First-principles data

DFT (r2SCAN) run on fcc copper finished: electronic density of states near the Fermi level (within about 0.2 eV) = 0.285 states/eV per atom, mean Fermi velocity ⟨v_F⟩ = 11.41 10⁵ m/s, isotropically averaged Drude plasma energy = 9.268 eV, directionally averaged resistivity–mean free path product = 6.574 10⁻¹⁶ Ω m² [experimental value: plasma energy = 8.76 eV (Drude fit to optical data)]
DFT (PBEsol) run on antifluorite lithium selenide (remark: without LO-TO splitting) finished: highest optical phonon frequency at Γ = 353 cm^-1
rev-vdW-DF2 run on α-titanium nitride iodide finished: crystallographic density D_x = 5.01 g/cm^3
DFT (PBEsol) run on ordered Hg0.5Mg0.5S (space group R3m, No. 160) (remark: doubtful) finished: direction-averaged optical dielectric constant = 6.919, polarization-averaged long-wavelength refractive index = 2.630
DFT (PBE) run on LuYP2O8 (space group I-4m2, No. 119) finished: elastic-constant Debye temperature T_D = 505.9 K
DFT (r2SCAN) run on Ta2Ni3 (space group I4/mmm) finished: crystallographic density D_x = 13.23 g/cm^3, atomisation energy per atom = 6.17 eV per atom, electronic DOS g(E_F) = 0.837 per eV per atom
r2SCAN+U run on Mo2KO6 (space group P4/m, No. 83) finished: formation energy from the elements = -2.04 eV per atom
r2SCAN+rVV10 run on Cs3AuO (space group R-3) finished: calculated bandgap = 1.78 eV
SCAN run on TiTa3C4 (space group Pm-3m, No. 221) (remark: doubtful: it includes the strain energy of another functional's geometry) finished: formation energy from the elements = -0.77 eV per atom
DFT (PBEsol) run on gamma-titanium aluminide, +3% (001) biaxial strain finished: ρ(300 K) = 19.7 micro-ohm cm [experimental value: unstrained TiAl (phase not stated): resistivity = 48.5 μΩ cm (fused sample)]
rVV10 run on SnPbO2 (space group I-4m2, No. 119), freestanding sheet, 1 monolayer finished: cleavage energy E_cl = 0.50 J/m²
hybrid DFT (HSE06) run on PdK2Sb2 (space group Cmcm, No. 63) finished: calculated direct gap E_g^dir = 1.44 eV
DFT (PBE) run on SnCu5 (space group R32, No. 155) finished: net magnetic moment μ = 0.00 μB/atom
DFT (r2SCAN) run on HgLi2SiTe4 (space group I-4, No. 82) finished: net magnetic moment μ = 0.00 μB/atom
DFT (r2SCAN) run on orthorhombic strontium stannate (space group Pnma, No. 62) finished: r2SCAN electronic dielectric constant = 3.99
PBE+D3(BJ) run on Al2InP2As (space group I-4m2, No. 119) (remark: doubtful: it includes the strain energy of another functional's geometry) finished: formation energy from the elements = -0.40 eV per atom
hybrid DFT (HSE06) run on KBiTi2O6 (space group C2/m) (remark: without LO-TO splitting) finished: highest optical phonon frequency at Γ = 626 cm^-1
WC run on Ti2TaC3 (space group P-3m1, No. 164) finished: average volume per atom = 10.3 A^3/atom
DFT (PBE) run on ordered Ga0.5Al0.5N (space group P3m1, No. 156), cell parameters taken from InAlN2 finished: ε(0) = 12.9
r2SCAN+rVV10 run on kesterite ZnCu2GeTe4 finished: crystallographic density D_x = 6.02 g/cm^3, energy relative to the most stable decomposition products = 11 meV per atom, atomisation energy per atom = 3.21 eV per atom [experimental value: ZnCu2GeTe4 (stannite, I-42m): density = 6.067 g/cm³ (300 K, X-ray)]
DFT (PBEsol) run on Cu3Au-type Ir3Hf, +2.4% (001) biaxial strain, out-of-plane dimension fixed finished: minimum optical phonon frequency ω_min at the Γ point (imaginary modes negative) = 117.5 cm^-1, ab-plane electron-phonon resistivity at 300 K = 13.20 micro-ohm cm, phonon-induced electrical resistivity in the c direction at 300 K = 12.44 micro-ohm cm, electron-phonon coupling strength λ = 0.395, mean free path of electrons at 300 K = 7.973 nm
DFT (r2SCAN) run on Ca2MgAl3 (space group P63/mmc) finished: formation energy from the elements = -0.28 eV per atom
DFT (r2SCAN) run on KNa2LiS2O8 (space group P-3, No. 147) finished: average volume per atom = 12.0 A^3/atom
HSE06@PBE run on GeSiN2O (space group P21, No. 4), +1.2% (001) biaxial strain finished: calculated bandgap = 5.22 eV